According to r²SCAN+D3(BJ)-ATM+SOC, Nb₃S₄ (niobium sulfide) (P3̄m1) has a volume of the unit cell of 119.8 Å³ and a number of formula units Z of 1.

At the mBEEF level, SnGe3 (P-4m2) shows a volume of the unit cell (4 atoms) of 104.4 Å³.

According to r²SCAN+rVV10, hexagonal GST124 has a volume of the unit cell (hexagonal axes) of 650.2 Å³, a number of formula units Z of 3 and a volume per atom of 30.96 Å³.

According to r2SCAN, AlGa₃BP₅ (R3m) has a volume of the unit cell (hexagonal axes) of 559.3 Å³, a number of atoms in the cell of 30 and a volume per atom of 18.64 Å³.

At the r²SCAN+rVV10 level, Sc2ZrAs2Se2 (R3m) shows a volume of the unit cell (hexagonal axes, 21 atoms) of 473.6 Å³ and a volume per atom of 22.55 Å³.

According to SevenNet-0 (machine-learned potential), Ba₂PbHfO₆ (barium lead hafnium oxide) (P4/mmm) has a volume of the unit cell (10 atoms) of 156.3 Å³.

According to AM05, SiGe7 (P-43m) has a volume of the unit cell of 182.1 Å³ and a number of atoms in the cell of 8.

According to r2SCAN, intermetallic Ag₄Ga₅Al (P4/mmm) has a volume of the unit cell of 169.4 Å³ and a number of formula units Z of 1.

At the HSE06 level, intermetallic Ba₅Ga₆ (P6̄m2) shows a volume of the unit cell of 342.8 Å³ and a number of formula units Z of 1.

At the PBE level, VCoB (vanadium cobalt boride) (Pnma) shows a volume of the unit cell (12 atoms) of 114.0 Å³.

At the r2SCAN level, Pt2GeAsS2 (P21) shows a volume of the unit cell (Z = 2) of 210.2 Å³.

At the PET-OMat-S (machine-learned potential) level, Li₆NI₃ (I4/m) shows a volume of the unit cell of 434.0 Å³ and a number of atoms in the cell of 20.

At the HSE03 level, Sn5PbTe6 (P-31m) shows a volume of the unit cell of 398.6 Å³ and a number of formula units Z of 1.

According to PBEsol, intermetallic Fe₅GaIn₂ (P4/mmm) has a volume of the unit cell of 217.6 Å³ and a number of formula units Z of 2.

At the revPBE level, GaAl₃N₄ (gallium aluminum nitride) (P4̄3m) shows a volume of the unit cell of 88.85 Å³ and a number of formula units Z of 1.

According to r2SCAN, intermetallic Y₂Ni₄InSn₃ (P4̄m2) has a volume of the unit cell (10 atoms) of 190.7 Å³ and a volume per atom of 19.07 Å³.

At the PBE level, NbMoN (niobium molybdenum nitride) (P4/nmm) shows a volume of the unit cell of 75.12 Å³ and a number of atoms in the cell of 6.

According to PBEsol, ordered In₀.₅Ga₀.₅As₀.₇₅P₀.₂₅ (Fmm2) has a volume of the unit cell of 788.1 Å³ and a number of atoms in the cell of 32.

At the r²SCAN+rVV10 level, AsOCl (P21/c) shows a volume of the unit cell of 259.8 Å³, a number of formula units Z of 4 and a volume per atom of 21.65 Å³.

At the r²SCAN+D4 level, silicon tetrachloride (P2₁/c) shows a volume of the unit cell of 566.6 Å³, a number of formula units Z of 4 and a volume per atom of 28.33 Å³.

According to HSE06, GaAl2V3O12 (I-4) has a volume of the unit cell (Z = 2) of 752.0 Å³.

According to LDA, ordered ZnS₀.₈Te₀.₂ (I4̄m2) has a volume of the unit cell of 403.8 Å³ and a number of atoms in the cell of 20.

According to r2SCAN, LiVO2 (R-3m) has a volume of the unit cell (hexagonal axes) of 100.0 Å³ and a number of atoms in the cell of 12.

At the LDA level, TaTiSb (P4/nmm) shows a volume of the unit cell (6 atoms) of 108.1 Å³ and a volume per atom of 18.02 Å³.